Computed values

Within r2SCAN, TaCoAl$_{2}$ intermetallic (P4/mmm, tetragonal) is found to have a ρλ along the worst axis of 28.6 ×10⁻¹⁶ Ω m².